Q: What does r²SCAN + spin-orbit coupling give for α-NaFeO2-type HfSrN2 (space group R-3m) (remark: The undoped crystal's own electrons and holes change the coefficient by 10 μV/K or more up to 10¹⁸ per cm³ at 600 K and up to 10¹⁹ at 900 K, and the second set's often at heavier doping and lower temperature too. Those values, of which some even have their sign reversed, hang on the gap, and on giving electrons and holes the same relaxation time. r2SCAN usually makes a gap too narrow. HSE06 gives these bands a gap of 1.13 eV)?
A: The intrinsic S at 300 K is -385 uV/K, the intrinsic S at 600 K is -255 uV/K and the intrinsic S at 900 K is -201 uV/K.

Task: estimate the WC result for Pd2IrMg6 (space group P-3m1).
Answer: density of states within about 0.2 eV of the Fermi energy 0.367 states/eV per atom

Task: estimate the r2SCAN result for MoY2O5 (space group P-1).
Answer: density 5.66 g/cm^3, energy above the convex hull of competing phases 10 meV atom⁻¹ and cohesive energy 6.77 eV per atom

Task: estimate the PBEsol+DMFT at 600 K with a fixed double counting result for Mn3Cu3S8 (space group R-3m).
Answer: magnetic-ion character at the poorer band edge in DMFT, set to 0 if gapless or if a wide band determines the gap 0.00 %

Q: What does r2SCAN give for AgSiBO4 (space group I-4)?
A: The electron Fröhlich coupling constant is 1.83, the electron polaron binding energy is 146 meV, the polaron-renormalized electron effective mass is 0.72 m₀, the Fröhlich coupling constant α for holes is 6.46 and the effective LO phonon energy ħω_LO is 78 meV.

Q: What does r2SCAN give for O3-RhNaO2 (space group R-3m)?
A: The static dielectric constant ε_0 is 9.4.

Task: estimate the AM05 result for monoclinic cupric oxide (space group C2/c).
Answer: net magnetic moment μ 0.00 μB/atom

Task: estimate the DD-RSH-CAM result for a missing Cl atom (VCl) in C21H14BrClN2 (space group P-1).
Answer: transition level ε(0/−) measured from the VBM 4.24 eV and transition level ε(0/−) measured down from the CBM 1.13 eV

Task: estimate the r²SCAN+rVV10 result for amorphous Ge-S-Te (35 at.% S and 30 at.% Te, balance Ge) (remark: a learned potential made the glass).
Answer: harmonic phonon specific heat at 500 K 0.323 J/g·K and harmonic phonon specific heat at 600 K 0.326 J/g·K

Q: What does r²SCAN + spin-orbit coupling give for 1T-hafnium ditelluride (remark: The undoped crystal's own electrons and holes change the coefficient by 10 μV/K or more up to 10²⁰ per cm³ at 300 K, up to 10²⁰ at 600 K and up to 10²¹ at 900 K, and the second set's often at heavier doping and lower temperature too. Those values, of which some even have their sign reversed, hang on the overlap, and on giving electrons and holes the same relaxation time. r2SCAN can close a real gap. HSE06 gives these bands no gap)?
A: The thermopower S (undoped, a direction, 300 K) is -26 uV/K, the thermopower S (undoped, a direction, 600 K) is -44 uV/K, the thermopower S (undoped, a direction, 900 K) is -51 uV/K, the intrinsic c-axis thermopower at 300 K is 0 uV/K, the intrinsic c-axis thermopower at 600 K is 13 uV/K and the intrinsic c-axis thermopower at 900 K is 30 uV/K.

Q: What does r²SCAN with HSE06 band edges give for Si on As's site in SrAgAsO4 (space group Cmcm) (remark: further charges may be stable)?
A: The transition level ε(0/−) measured from the VBM is 1.17 eV and the transition level ε(0/−) measured down from the CBM is 1.95 eV.

Q: What does r²SCAN + spin-orbit coupling give for PbTl4I6 (space group Pbam)?
A: The valence-band spin splitting Δ_v is 0.00 meV, the valence-band linear Rashba/Dresselhaus spin-splitting coefficient is 0.00 eV Å, the SOC-induced conduction-band spin splitting is 0.00 meV and the k-linear conduction-band spin-splitting coefficient is 0.00 eV Å.

Q: What does r²SCAN + spin-orbit coupling give for electrons as charge carriers in tetragonal bismuth oxybromide?
A: The 300 K Seebeck coefficient when doped to 1e+18 carriers per cubic centimeter is -422 uV/K, the 300 K Seebeck coefficient when doped to 1e+19 carriers per cubic centimeter is -229 uV/K, the 300 K Seebeck coefficient when doped to 1e+20 carriers per cubic centimeter is -83 uV/K and the 300 K Seebeck coefficient when doped to 1e+21 carriers per cubic centimeter is -17 uV/K.

Q: What does r2SCAN give for MnRhTiS4 (space group Cm)?
A: The B_0 is 79 GPa.

Q: What does r2SCAN give for Zr4Hf2CsAs4Te4 (space group P2/m)?
A: The density is 6.53 g/cm^3, the energy above the convex hull of competing phases is 34 meV atom⁻¹, the cohesive energy is 4.99 eV per atom and the electronic DOS g(E_F) is 0.31 per eV per atom.

Task: estimate the r2SCAN result for SnCaO2S (space group P4mm).
Answer: Kurtz–Perry effective second-harmonic generation coefficient d_KP 9.74 pm/V, d_max for E(2ω) ∥ E(ω) 14.3 pm/V and Miller's delta 0.238 pm/V

Task: estimate the r2SCAN result for Sm3ThP4 (space group Cmmm).
Answer: B_0 95 GPa

Q: What does r²SCAN+rVV10 give for amorphous Zr72Si28 oxide (remark: a learned potential made the glass; this method failed its lab check; its conductivities tend to be low)?
A: The Allen-Feldman thermal conductivity at 100 K is 0.434 W m⁻¹ K⁻¹, the Allen-Feldman thermal conductivity at 150 K is 0.609 W m⁻¹ K⁻¹, the Allen-Feldman thermal conductivity at 200 K is 0.734 W m⁻¹ K⁻¹, the Allen-Feldman thermal conductivity at 250 K is 0.822 W m⁻¹ K⁻¹, the Allen-Feldman thermal conductivity at 400 K is 0.965 W m⁻¹ K⁻¹ and the Allen-Feldman thermal conductivity at 500 K is 1.01 W m⁻¹ K⁻¹.

Task: estimate the r²SCAN with HSE06 band edges result for a C dopant on an O site (CO) in ferroelectric orthorhombic hafnium oxide (4a site (0.23, 0.96, 0.75), most favorable growth conditions for the defect).
Answer: formation energy at the VBM for charge state +4 -6.46 eV, formation energy at the VBM for charge state -1 7.40 eV and formation energy at the VBM for charge state -2 10.47 eV

Task: estimate the r2SCAN result for an orthorhombic iron ditelluride(100) slab (half a layer of Fe termination above Te, from the bulk band edges).
Answer: surface ionization energy 4.42 eV

Q: What does r2SCAN give for an InSc2(0001) slab (space group P6_3/mmc) (half a layer of Sc termination above ScIn)?
A: The on-site magnetic moment μ of the outermost Sc atoms is 0.59 μB.

Task: estimate the r²SCAN+rVV10 with HSE06 band edges result for a missing S atom (VS) in antimony trisulfide (Sb2S3) (space group C2/m) (most favourable growth environment for this defect, position 4i, (x, y, z) = (0.43, 0, 0.15)) (remark: further charges may be stable).
Answer: formation energy (E_F = E_g/2) 0.69 eV

Q: What does mTASK give for tantalum monoboride (TaB) (space group Cmcm) (-0.75% uniaxial deformation along [001])?
A: The density of states within about 0.2 eV of the Fermi energy is 0.190 states/eV per atom and the average Fermi velocity is 7.224 10⁵ m/s.

Task: estimate the HSE06 result for substitutional Al next to substitutional Ge (AlC–GeC) in carbon (C) (space group Fd-3m).
Answer: complex binding energy (Al_{C}^+ + Ge_{C}^0 ⇌ (Al_{C}–Ge_{C})^+, positive if bound) 1.62 eV, complex binding energy (Al_{C}^0 + Ge_{C}^0 ⇌ (Al_{C}–Ge_{C})^0, positive if bound) -0.81 eV and complex binding energy (Al_{C}^- + Ge_{C}^0 ⇌ (Al_{C}–Ge_{C})^-, positive if bound) -3.01 eV